Y3InO6 (Cmc2_1) by r2SCAN => energy above the hull (EAH) 57 meV per atom, cohesive energy (E_coh) 6.49 eV/atom, mass per unit volume 5.76 g/cm^3
Y3RuAl3Sn2 (P-62m) by rev-vdW-DF2 => average volume per atom 21.7 Å³/atom
half-Heusler ScPtSb (F-43m), interstitial H, in the growth that favours it most by r²SCAN with HSE06 band edges => energy of defect formation with the Fermi level at the gap centre 1.77 eV
Pnma GeSe(100) on Pnma GeS(100) by r²SCAN+rVV10 => work of interfacial separation 0.544 J/m2, minimum interfacial distance 3.44 Å, interfacial dipole -0.0471 eV
WNi9Sb2 (P4/mmm) by r2SCAN => avg. Bader charge (W) 0.83 e, avg. Bader charge (Ni) -0.14 e, avg. Bader charge (Sb) 0.22 e
Ca2RhIrN2 (Pmmm) by r2SCAN => n(Rh 4d) per atom summed over filled states 8.0, DOS-weighted average of E − E_F over occupied Rh 4d states -2.54 eV, n(Ir 5d) per atom summed over filled states 7.7, DOS-weighted average of E − E_F over occupied Ir 5d states -2.69 eV, n(N 2p) per atom summed over filled states 4.3, DOS-weighted average of E − E_F over occupied N 2p states -4.80 eV
TeSe2 (C2), isolated sheet, layer count 1 by SCAN+rVV10 (remark: doubtful: it relaxed to a cell whose proportions differ from the given one's by over 8%) => cleavage energy E_cl 0.32 J/m2
AgMg2AlSe4 (I-42m) by r²SCAN+rVV10 => mass per unit volume 4.12 g/cm^3, signed distance to the hull of all other phases (positive above) 10 meV per atom, cohesive energy (E_coh) 3.75 eV/atom
AlAsO4 (P3_121), Cl_{O} center, Wyckoff 6c, x = 0.12, y = 0.71, z = 0.79, in the chemical potential limit that most favors the defect by r²SCAN with HSE06 band edges => energy of defect formation with the Fermi level at the gap centre 1.74 eV
Zr3NiRhPdAl3(11-21) surface (P-6), terminated by RhPd over 2 Zr by r2SCAN => vacuum work function 4.09 eV
Ta3Cr2Ru (P4/mmm) by r2SCAN => interband part of Im ε(ω) at a photon energy of 3 eV 25, interband part of Im ε(ω) at a photon energy of 5 eV 15
CsCu3Sc2S5 (Cmcm) by r2SCAN => mean Bader atomic volume of cesium 30.0 Å^3, mean Bader atomic volume of copper 13.4 Å^3, mean Bader atomic volume of scandium 10.2 Å^3, mean Bader atomic volume of sulfur 24.3 Å^3
Pd2TiIn (Fm-3m) by HSE06 => local spin moment on Ti 0.60 μ_B
LiAuI6 (P-1) by r²SCAN+rVV10 => ΔE_f -0.35 eV/atom
Zn17MnW18N36 (P-3m1), (10-11) surface by r2SCAN (remark: may be polar) => surface energy 2.25 J/m2
K2Ce2HfS6 (C2/m) by r²SCAN+rVV10 => energy above the hull (EAH) 38 meV per atom, cohesive energy (E_coh) 5.27 eV/atom, mass per unit volume 3.90 g/cm^3, formation energy per atom including spin-orbit coupling -2.014 eV/atom